{"compound": "Ba2YSnO6", "space_group": "Fm-3m, no. 225", "method": "DFT-r2SCAN", "ΔH_f [eV per atom]": -2.8}
{"compound": "Cs2SrSnGeS4", "space_group": "Cm", "method": "mBEEF", "remark": "doubtful: it includes the strain energy of another functional's geometry", "ΔH_f [eV per atom]": -1.2}
{"compound": "skutterudite LaRu4P12", "method": "DFT-PBEsol", "ΔH_f [eV per atom]": -0.8}
{"compound": "MgTi14O25", "space_group": "C2/c", "method": "r2SCAN+U", "ΔH_f [eV per atom]": -3.2}
{"compound": "Ca2PdPt3Ge4", "space_group": "P-4m2, no. 115", "method": "DFT-r2SCAN", "ΔH_f [eV per atom]": -0.8}
{"compound": "LaMg7Al5", "space_group": "Imm2", "method": "DFT-r2SCAN", "ΔH_f [eV per atom]": -0.1}
{"compound": "scandium selenite", "space_group": "R3m, no. 160", "experiment": "Sc2(SeO3)3 (amorphous): formation enthalpy = -660.91 kcal/mol (298 K, solution calorimetry)", "method": "r2SCAN+rVV10", "ΔH_f [eV per atom]": -1.9}
{"compound": "La2OsO5", "space_group": "I4/m, no. 87", "method": "DFT-r2SCAN", "ΔH_f [eV per atom]": -2.8}
{"compound": "CsTb2CuSe4", "space_group": "Cmcm", "method": "DFT-r2SCAN", "ΔH_f [eV per atom]": -1.8}
{"compound": "MgZn3Si4As8", "space_group": "P1, no. 1", "method": "DFT-HSE06", "ΔH_f [eV per atom]": -0.3}
{"compound": "Mn3Al", "space_group": "I4/mmm, no. 139", "method": "DFT-r2SCAN", "ΔH_f [eV per atom]": -0.2}
{"compound": "Cu4Ti3O8", "space_group": "P2/m, no. 10", "method": "DFT-r2SCAN", "ΔH_f [eV per atom]": -2.1}